Simulation summary

formula & symmetry & theory & unit cell volume (Z = 12) [Å³] \\
\hline
CuIn$_3$Si$_2$ & Pca2$_1$ & DFT (r2SCAN) & 1572 \\